Computed values

SevenNet-l3i5 (machine-learned potential) predicts that NiPt3S4 (space group Fmmm, #69) has a unit cell volume (32 atoms) of 585.7 Å³ and a volume per atom of 18.30 Å³.